formula, space group, theory, result
Pt2Zn3Sn2, P63/mmc, DFT-r2SCAN, unscreened free-carrier plasma energy ħω_p 5.70 eV; minimum unscreened plasma energy over polarizations 4.45 eV; lowest-energy plasmon 14.37 eV; −Re(ε)/Im(ε) at a wavelength of 633 nm 0.20; absorptance averaged over the solar spectrum in the opaque limit 37 %; visible light transmittance of a 10 nm film 26 %
SmRhIn, P-62m, DFT-r2SCAN, unscreened free-carrier plasma energy ħω_p 3.42 eV; minimum unscreened plasma energy over polarizations 2.87 eV; lowest-energy plasmon 13.02 eV; absorptance averaged over the solar spectrum in the opaque limit 41 %; visible light transmittance of a 10 nm film 25 %; width of the energy range where the principal components of Re ε differ in sign 0.00 eV
LaRh3Cu2, P6/mmm, DFT-r2SCAN, unscreened free-carrier plasma energy ħω_p 3.30 eV; lowest-energy plasmon 9.36 eV; −Re(ε)/Im(ε) at a wavelength of 633 nm 0.44; absorptance averaged over the solar spectrum in the opaque limit 34 %; visible light transmittance of a 10 nm film 21 %; width of the energy range where the principal components of Re ε differ in sign 0.00 eV
K2In3Cl8, C2/m, r2SCAN+rVV10, unscreened free-carrier plasma energy ħω_p 1.26 eV; minimum unscreened plasma energy over polarizations 0.07 eV; lowest-energy plasmon 1.06 eV; onset of interband transitions 2.39 eV; width Δ(ħω) of the transparency band above the plasmon 1.33 eV; absorptance averaged over the solar spectrum in the opaque limit 86 %
Y2Pd3ZnGe4, P-4m2, DFT-r2SCAN, unscreened free-carrier plasma energy ħω_p 4.59 eV; minimum unscreened plasma energy over polarizations 3.95 eV; lowest-energy plasmon 14.98 eV; −Re(ε)/Im(ε) at a wavelength of 633 nm 0.11; absorptance averaged over the solar spectrum in the opaque limit 42 %; visible light transmittance of a 10 nm film 31 %
Nb5Pd4As4, I4/m, DFT-r2SCAN, unscreened free-carrier plasma energy ħω_p 2.42 eV; minimum unscreened plasma energy over polarizations 2.31 eV; lowest-energy plasmon 21.16 eV; absorptance averaged over the solar spectrum in the opaque limit 44 %; visible light transmittance of a 10 nm film 22 %; width of the energy range where the principal components of Re ε differ in sign 0.00 eV
V2MnB2, P4/mbm, DFT-r2SCAN, unscreened free-carrier plasma energy ħω_p 3.84 eV; minimum unscreened plasma energy over polarizations 3.75 eV; lowest-energy plasmon 12.90 eV; absorptance averaged over the solar spectrum in the opaque limit 40 %; visible light transmittance of a 10 nm film 17 %; width of the energy range where the principal components of Re ε differ in sign 0.00 eV
ZrAu6Al2, P-3m1, DFT-r2SCAN, unscreened free-carrier plasma energy ħω_p 4.73 eV; minimum unscreened plasma energy over polarizations 3.59 eV; lowest-energy plasmon 12.02 eV; −Re(ε)/Im(ε) at a wavelength of 633 nm 0.26; absorptance averaged over the solar spectrum in the opaque limit 38 %; visible light transmittance of a 10 nm film 29 %
V6Mo5Ru, Immm, DFT-r2SCAN, unscreened free-carrier plasma energy ħω_p 6.64 eV; minimum unscreened plasma energy over polarizations 6.49 eV; lowest-energy plasmon 11.15 eV; −Re(ε)/Im(ε) at a wavelength of 633 nm 0.04; absorptance averaged over the solar spectrum in the opaque limit 34 %; visible light transmittance of a 10 nm film 15 %
Y5RhIn2, Pbam, DFT-r2SCAN, unscreened free-carrier plasma energy ħω_p 1.97 eV; minimum unscreened plasma energy over polarizations 1.83 eV; lowest-energy plasmon 12.20 eV; −Re(ε)/Im(ε) at a wavelength of 633 nm 0.22; absorptance averaged over the solar spectrum in the opaque limit 46 %; visible light transmittance of a 10 nm film 34 %
Sc2CrC3, Pbam, DFT-r2SCAN, unscreened free-carrier plasma energy ħω_p 2.71 eV; minimum unscreened plasma energy over polarizations 1.78 eV; lowest-energy plasmon 14.94 eV; absorptance averaged over the solar spectrum in the opaque limit 52 %; visible light transmittance of a 10 nm film 39 %; width of the energy range where the principal components of Re ε differ in sign 0.00 eV
Ti4CN3, R-3m, DFT-r2SCAN, unscreened free-carrier plasma energy ħω_p 6.32 eV; minimum unscreened plasma energy over polarizations 5.56 eV; lowest-energy plasmon 12.52 eV; −Re(ε)/Im(ε) at a wavelength of 633 nm 0.65; absorptance averaged over the solar spectrum in the opaque limit 36 %; visible light transmittance of a 10 nm film 61 %
YScPt4Ga2, P-6m2, DFT-r2SCAN, unscreened free-carrier plasma energy ħω_p 4.72 eV; minimum unscreened plasma energy over polarizations 3.50 eV; lowest-energy plasmon 13.08 eV; −Re(ε)/Im(ε) at a wavelength of 633 nm 0.11; absorptance averaged over the solar spectrum in the opaque limit 41 %; visible light transmittance of a 10 nm film 33 %
SrPd5Ag7, Imm2, DFT-r2SCAN, unscreened free-carrier plasma energy ħω_p 4.33 eV; minimum unscreened plasma energy over polarizations 4.05 eV; lowest-energy plasmon 7.52 eV; −Re(ε)/Im(ε) at a wavelength of 633 nm 0.44; absorptance averaged over the solar spectrum in the opaque limit 36 %; visible light transmittance of a 10 nm film 34 %
MgPd3Au2, Cmmm, DFT-r2SCAN, unscreened free-carrier plasma energy ħω_p 5.46 eV; minimum unscreened plasma energy over polarizations 5.21 eV; −Re(ε)/Im(ε) at a wavelength of 633 nm 0.41; absorptance averaged over the solar spectrum in the opaque limit 36 %; visible light transmittance of a 10 nm film 29 %; width of the energy range where the principal components of Re ε differ in sign 0.00 eV
Mg4Ir7Si6, Im-3m, DFT-r2SCAN, unscreened free-carrier plasma energy ħω_p 2.76 eV; lowest-energy plasmon 21.51 eV; absorptance averaged over the solar spectrum in the opaque limit 55 %; visible light transmittance of a 10 nm film 32 %; interband ε_2 averaged over 800–2500 nm 20
ErCuGe, P63mc, DFT-r2SCAN, unscreened free-carrier plasma energy ħω_p 2.04 eV; minimum unscreened plasma energy over polarizations 1.32 eV; lowest-energy plasmon 15.24 eV; absorptance averaged over the solar spectrum in the opaque limit 48 %; visible light transmittance of a 10 nm film 15 %; width of the energy range where the principal components of Re ε differ in sign 0.00 eV
HfPdPt, I4mm, DFT-r2SCAN, unscreened free-carrier plasma energy ħω_p 4.56 eV; minimum unscreened plasma energy over polarizations 3.95 eV; lowest-energy plasmon 10.78 eV; absorptance averaged over the solar spectrum in the opaque limit 51 %; visible light transmittance of a 10 nm film 39 %; width of the energy range where the principal components of Re ε differ in sign 0.00 eV
YCu5Al7, Imm2, DFT-r2SCAN, unscreened free-carrier plasma energy ħω_p 4.72 eV; minimum unscreened plasma energy over polarizations 4.09 eV; lowest-energy plasmon 16.01 eV; absorptance averaged over the solar spectrum in the opaque limit 36 %; visible light transmittance of a 10 nm film 14 %; width of the energy range where the principal components of Re ε differ in sign 0.00 eV
Ca2Au3InAl4, P-4m2, DFT-r2SCAN, unscreened free-carrier plasma energy ħω_p 5.60 eV; minimum unscreened plasma energy over polarizations 4.60 eV; lowest-energy plasmon 12.63 eV; −Re(ε)/Im(ε) at a wavelength of 633 nm 0.60; absorptance averaged over the solar spectrum in the opaque limit 34 %; visible light transmittance of a 10 nm film 32 %
CaLaPdPt, F-43m, DFT-r2SCAN, unscreened free-carrier plasma energy ħω_p 5.03 eV; lowest-energy plasmon 10.33 eV; absorptance averaged over the solar spectrum in the opaque limit 46 %; visible light transmittance of a 10 nm film 31 %; interband ε_2 averaged over 800–2500 nm 13
SrNi2Rh, R3m, DFT-r2SCAN, unscreened free-carrier plasma energy ħω_p 3.72 eV; minimum unscreened plasma energy over polarizations 2.05 eV; lowest-energy plasmon 7.25 eV; −Re(ε)/Im(ε) at a wavelength of 633 nm 0.33; absorptance averaged over the solar spectrum in the opaque limit 43 %
Ba5Rh2Zn5, C2/m, DFT-r2SCAN, unscreened free-carrier plasma energy ħω_p 2.66 eV; minimum unscreened plasma energy over polarizations 1.92 eV; lowest-energy plasmon 10.12 eV; −Re(ε)/Im(ε) at a wavelength of 633 nm 0.30; absorptance averaged over the solar spectrum in the opaque limit 43 %; visible light transmittance of a 10 nm film 35 %
TcRh6Sn, P4/mmm, DFT-r2SCAN, unscreened free-carrier plasma energy ħω_p 4.83 eV; minimum unscreened plasma energy over polarizations 3.55 eV; −Re(ε)/Im(ε) at a wavelength of 633 nm 0.49; absorptance averaged over the solar spectrum in the opaque limit 27 %; visible light transmittance of a 10 nm film 9 %; width of the energy range where the principal components of Re ε differ in sign 0.00 eV
La4AsNSe2, P2/m, r2SCAN+rVV10, unscreened free-carrier plasma energy ħω_p 3.08 eV; minimum unscreened plasma energy over polarizations 2.89 eV; lowest-energy plasmon 11.50 eV; absorptance averaged over the solar spectrum in the opaque limit 65 %; visible light transmittance of a 10 nm film 74 %; width of the energy range where the principal components of Re ε differ in sign 0.00 eV
Ni8AlGe2, C2/m, DFT-r2SCAN, unscreened free-carrier plasma energy ħω_p 4.10 eV; minimum unscreened plasma energy over polarizations 3.82 eV; lowest-energy plasmon 18.31 eV; −Re(ε)/Im(ε) at a wavelength of 633 nm 0.45; absorptance averaged over the solar spectrum in the opaque limit 38 %; visible light transmittance of a 10 nm film 31 %
SrCaPdAg, F-43m, DFT-r2SCAN, unscreened free-carrier plasma energy ħω_p 5.16 eV; lowest-energy plasmon 9.37 eV; −Re(ε)/Im(ε) at a wavelength of 633 nm 0.99; absorptance averaged over the solar spectrum in the opaque limit 38 %; visible light transmittance of a 10 nm film 46 %; interband ε_2 averaged over 800–2500 nm 13
Zr9Mo4B, P63/mmc, DFT-r2SCAN, unscreened free-carrier plasma energy ħω_p 1.91 eV; minimum unscreened plasma energy over polarizations 1.68 eV; lowest-energy plasmon 10.10 eV; absorptance averaged over the solar spectrum in the opaque limit 38 %; visible light transmittance of a 10 nm film 15 %; width of the energy range where the principal components of Re ε differ in sign 0.00 eV
Ti2IrCu, Cmcm, DFT-r2SCAN, unscreened free-carrier plasma energy ħω_p 3.26 eV; minimum unscreened plasma energy over polarizations 2.81 eV; lowest-energy plasmon 14.57 eV; −Re(ε)/Im(ε) at a wavelength of 633 nm 0.16; absorptance averaged over the solar spectrum in the opaque limit 44 %; visible light transmittance of a 10 nm film 31 %
SrPdAu, C2/m, DFT-r2SCAN, unscreened free-carrier plasma energy ħω_p 4.22 eV; minimum unscreened plasma energy over polarizations 3.00 eV; absorptance averaged over the solar spectrum in the opaque limit 50 %; visible light transmittance of a 10 nm film 33 %; width of the energy range where the principal components of Re ε differ in sign 0.00 eV; interband ε_2 averaged over 800–2500 nm 14
Y3Ni2Zn, P4/mmm, DFT-r2SCAN, unscreened free-carrier plasma energy ħω_p 4.44 eV; minimum unscreened plasma energy over polarizations 3.10 eV; lowest-energy plasmon 12.77 eV; −Re(ε)/Im(ε) at a wavelength of 633 nm 0.16; absorptance averaged over the solar spectrum in the opaque limit 42 %; visible light transmittance of a 10 nm film 41 %
CuAgZn, P4/nmm, DFT-r2SCAN, unscreened free-carrier plasma energy ħω_p 8.69 eV; minimum unscreened plasma energy over polarizations 7.66 eV; lowest-energy plasmon 2.85 eV; width Δ(ħω) of the transparency band above the plasmon 0.00 eV; −Re(ε)/Im(ε) at a wavelength of 633 nm 6.2; absorptance averaged over the solar spectrum in the opaque limit 14 %